Computed values

Sn2PdCu5 [I4/mmm] by vdW-DF-cx (remark: doubtful: it includes the strain energy of another functional's geometry) => ΔH_mix relative to Pd3Sn (Pm-3m) and Cu3Sn (Pm-3m) -10.86 meV atom⁻¹